1. Ru2Si [P63/mmc]: DFT-PBEsol cell volume V (6 atoms) 78.13 Å³, volume per atom 13.02 Å³
2. trigonal SrScPt₂Ga₂ [P3̄m1]: DFT-PBEsol conventional cell volume 121.0 Å³, number of formula units Z 1, volume per atom 20.17 Å³
3. Mo5Al2C3 [R-3m]: DFT (r2SCAN) unit cell volume (hexagonal axes) 382.2 Å³, number of atoms in the cell 30
4. orthorhombic BaScAgS₂Se [Cmcm]: SevenNet-0 (machine-learned potential) unit cell volume (Z = 4) 577.3 Å³, volume per atom 24.05 Å³
5. orthorhombic Pb₃C₂Ge [Imm2]: DFT-PBEsol unit-cell volume (12 atoms) 265.2 Å³
6. Sr2GeS3 [C2/c]: DFT (r2SCAN) volume of the conventional unit cell (Z = 4) 619.6 Å³, volume per atom 25.82 Å³
7. Ba2CaRuS6 [I4/m]: DFT-PBEsol unit-cell volume 460.9 Å³, number of formula units Z 2
8. trigonal ordered Ga₀.₅Al₀.₅N [P3m1]: PET-OMat-S (machine-learned potential) unit-cell volume 134.2 Å³, number of atoms in the cell 12, volume per atom 11.19 Å³